Simulation summary

compound  symmetry  case  theory  remark  result
BiGa2SbO8  Cmmm  -  r2SCAN  -  occupation n_4p per Ga atom 0.7; DOS-weighted average of E − E_VBM over occupied Ga 4p states -3.85 eV; occupation n_5s per Sb atom 0.7; DOS-weighted average of E − E_VBM over occupied Sb 5s states -8.38 eV; occupation n_5p per Sb atom 1.1; DOS-weighted average of E − E_VBM over occupied Sb 5p states -4.88 eV
beryllium diboride  No. 186  -  r2SCAN with the coupling to phonons  -  Sommerfeld constant γ from r2SCAN 0.77 mJ/(mol K²)
Ti4Ru  I4/m  -  PBEsol  -  wavenumber of the lowest-lying optical phonon at the Brillouin zone centre (negative if imaginary) 127.5 cm^-1
TiSnGeO6  P-31c  at 600 K  r2SCAN  -  lattice contribution to the thermal conductivity along a within one grain of size 100 nm 4.9 W/m·K; κL along b in a single 100 nm grain 4.9 W/m·K; phonon thermal conductivity in the c direction inside one 100 nm grain 5.2 W/m·K
In2Ni3PtY2  No. 156  -  r2SCAN  -  average volume per atom 18.3 Å³/atom
(100) AsTeU surface  No. 129  4.1 Å thick film  r2SCAN  doubtful: the cell isn't fully relaxed  γ_surf 0.63 J/m2
Co8Fe  No. 139  -  r2SCAN  -  average volume per atom 11.0 Å³/atom
PbI2 monolayer in contact with W (110)  -  -  r2SCAN+rVV10 with HSE06 band edges  the sheet didn't stay whole; this method failed a lab check: a barrier's change between two contacts, against spectra  hole injection barrier 1.23 eV
AlMg2Rh2  No. 127  -  r2SCAN  -  average volume per atom 16.4 Å³/atom
CoSiTi2VZn  No. 115  -  r2SCAN  the magnetic order is undecided  largest atomic magnetic moment 1.58 Bohr magnetons; μ0M 0.12 T; absolute DOS spin polarization at EF 49 %
CaF2-type platinum dialuminide  -  -  r2SCAN  -  main Raman peak position 298 cm^-1
CoFeNi4  No. 47  -  SCAN+rVV10  doubtful: it includes the strain energy of another functional's geometry  E_f -0.07 eV atom⁻¹
CoO6Pb2Te  No. 148  -  r2SCAN+U  -  net magnetic moment μ 0.00 μB/atom
cubic HoAuSn (110)/tetragonal CuGaS2 (101)  -  -  r2SCAN+rVV10  -  work per unit area to separate the interface into two free surfaces 1.36 J/m2; d_min (film–substrate) 2.45 Å; interface dipole potential step ΔV -0.831 eV
Ba2CeTa2N6  I4/mmm  -  r2SCAN  -  calculated hydrostatic deformation potential of the lowest direct gap (dE/d ln V) -2.21 eV; bulk modulus of elasticity 128 GPa
Ba2Gd2O13Si4  No. 15  -  r2SCAN  -  rms displacement of Ba along the a axis at 298 K 0.090 Å; root-mean-square displacement of barium atoms along b at 298 K 0.085 Å; square root of the c-axis mean-square displacement (MSD) of Ba at 298 K 0.086 Å; rms displacement of Gd along the a axis at 298 K 0.069 Å; root-mean-square displacement of gadolinium atoms along b at 298 K 0.073 Å; square root of the c-axis mean-square displacement (MSD) of Gd at 298 K 0.067 Å
FH5Na6  No. 12  -  r2SCAN  -  splitting of the top two valence bands 0.14 eV
GdZr6VO16  P1  -  r2SCAN  the magnetic order is undecided  largest atomic magnetic moment 6.84 Bohr magnetons; μ0M 0.28 T; energy of the lowest non-ferromagnetic order relative to the ferromagnetic state 0.0 meV per magnetic atom
calcite-type scandium borate  No. 167  -  r2SCAN  -  Δa/a0 in percent at a ΔV/V0 of 1% 0.22; axial strain εc (%) at a volume strain of 1% 0.56
AgCoMg4Pd2  No. 166  -  WC  not the ground state  average volume per atom 15.6 Å³/atom
NdNbO4  C2/c  -  r2SCAN  -  modulus of rigidity (G) 48.9 GPa; elastic modulus 130 GPa; ν 0.33; mass density 6.22 g/cm^3; bulk modulus of elasticity 114 GPa; A^U 1.9
ordered In2S1.5Se1.5  No. 6  two-dimensional (2D) nanosheet, 1-layer  rVV10  -  cleavage energy 0.42 J/m2
Cs4PtO4  I4/m  -  PBEsol  -  density of states within about 0.4 eV of the Fermi energy 0.750 states/eV per atom
Al2As3In5P4  No. 160  -  PBEsol  -  average volume per atom 25.0 Å³/atom